Simulation summary

When the barium nickel chloride BaNiCl6 (R-3m, rhombohedral) (under an applied pressure of 1 GPa) is calculated with DFT (r2SCAN), the atomic volume is 23.5 A^3/atom.
We ran DFT (r2SCAN) on olivine-type NaErGeO4 and found that its mean vibrational wavenumber of the Na sublattice is 205 1/cm, its mean vibrational wavenumber of the Er sublattice is 139 1/cm, its mean vibrational wavenumber of the Ge sublattice is 301 1/cm and its mean vibrational wavenumber of the O sublattice is 448 1/cm.
We ran r²SCAN+rVV10 on Pm-3m LaCd(110) on R-3m RbNdO2(10-14) and found that its minimum distance across the interface d_min is 2.27 Å and its interface dipole is 2.97 eV.
We ran DFT-PBEsol on C49 TiSi2 (Cmcm, orthorhombic) and found that its softest optical mode frequency at q = 0 (negative if unstable) is 196.9 1/cm.